{"compound": "zinc-blende CdSe", "space_group": "F-43m", "system": "-2.4% uniaxial strain along [001]", "method": "GW (G0W0 from PBE)", "calculated band gap [eV]": 1.20, "measured": "unstrained CdSe (zincblende, F-43m): band gap = 1.7 eV (300 K)"}
{"compound": "CaICl (calcium chloride iodide)", "space_group": "P2₁/c", "method": "HSE06", "calculated band gap [eV]": 5.40}
{"compound": "Na2PdSe2", "space_group": "Immm", "method": "HSE06", "calculated least direct gap [eV]": 1.84}
{"compound": "gamma-lithium phosphate", "method": "r2SCAN", "density [g/cm³]": 2.46, "energy above competing phases [meV/atom]": -148, "cohesive energy [eV/atom]": 5.02, "measured": "density = 2.45 g/cm³ (orthorhombic (S1_2))"}